Simulation summary

Crystal	Space group	Functional	Remark	Heat of formation [eV per atom]
tetragonal BaMgZrSe4	P4/nbm, #125	r²SCAN+SOC	doubtful: it includes the strain energy of another functional's geometry	-1.70